First-principles data

| Crystal | Symmetry | Method | Remark | Formation energy from the elements [eV/atom] |
|---|---|---|---|---|
| Li2Ca3Sr | P4mm | OFR2 | - | 0.0 |
| DyCdGa | P63mc | r2SCAN | - | -0.6 |
| AlGa2InSb4 | Amm2 | SCAN | doubtful: it includes the strain energy of another functional's geometry | -0.2 |
| CuIrLi4 | I422 | PET-OMat-S (machine-learned potential) | - | 0.0 |